DFT results

compound & space group & system & method & remark & result \\
\hline
tetragonal Ca$_{3}$ScAg$_{4}$ & P4/mmm, No. 123 & - & r2SCAN meta-GGA & - & bulk modulus B 48 GPa \\
hexagonal WSe$_{2}$(0001) grown on cubic CdS(110) & - & - & r2SCAN+rVV10 & - & work of separation W$_{sep}$ 0.264 J/m2; shortest film–substrate distance 3.41 Å; interface dipole barrier -0.266 eV \\
trigonal Ta$_{2}$C(10$\bar{1}$0) contact on α-BiNbO$_{4}$(110) & - & - & r2SCAN+rVV10 with HSE06 band edges & this method failed a lab check: a barrier's change between two metals on one substrate & Schottky barrier height for holes 3.54 eV \\
t-LaVO$_{4}$ (110) & - & top layer 2 O, then LaV, from the bulk band edges & HSE06 hybrid DFT & - & CBM depth below vacuum 3.83 eV \\
triclinic V$_{4}$OF$_{11}$ & P1, No. 1 & - & r2SCAN+U & - & μ_O -0.19 μB \\
orthorhombic V$_{3}$AsN (110) & Cmcm, No. 63 & 8.8 Å slab & DFT (PBEsol) & - & WF 3.95 eV \\
orthorhombic LiEuSb & Pnma, No. 62 & - & HSE06 hybrid DFT & - & calculated smallest direct gap 0.28 eV \\
triclinic Pb$_{2}$Cu$_{7}$(AsO$_{4}$)$_{6}$ & P$\bar{1}$, No. 2 & - & r2SCAN+U & - & shortest As–O bond length 1.67 Å; shortest Cu–O bond length 1.92 Å; shortest Pb–O bond length 2.48 Å \\